Ba2Ga2O5 [Pbca], temperature: 300, mass of: Ba, mass: 87.6 by Boltzmann equation in r2SCAN, with Ba's mass set to 87.6 => wave-like tunneling fraction of the lattice thermal conductivity at 300 K from the Boltzmann transport equation in r2SCAN with the mass of one element altered 25.53 %, Γ_4ph/Γ_total of heat-carrying phonons at 300 K (r2SCAN, BTE, mass of one element changed) 10.2 %, mean free path above which phonons carry half of the heat at 300 K (Boltzmann transport equation, r²SCAN, altered mass for one element) 28.4 nm, κ_L along a at 300 K (BTE, r2SCAN, one element's mass modified) 2.18 W/(m K), phonon thermal conductivity along the b axis at T = 300 K from r²SCAN Boltzmann transport calculations with the mass of one atomic species modified 1.55 W/(m K), κ_ph ∥ c (300 K, phonon BTE, DFT-r2SCAN, modified mass for one element) 2.48 W/(m K)